CaMnN2 (P21/c) | DFT-PBEsol (remark: the magnetic order is undecided) | magnetic moment 0.00 μB per atom
CmBr2Cl6 (P-1) | r2SCAN+rVV10 | net moment 6.04 μB per formula unit | magnetisation 0.26 T | spin polarisation at Fermi level 69 %